First-principles data

crystal; space group; theory; volume [Å³/atom]
(NF₃)(CF₄); #14; HSE06+D3; 15.5